First-principles data

When Cu2TaTi (P-6m2, #187) is calculated with EAM (force field), the frequency of the lowest Γ-point optical mode (negative values denote imaginary frequencies) is 55.94 cm^-1.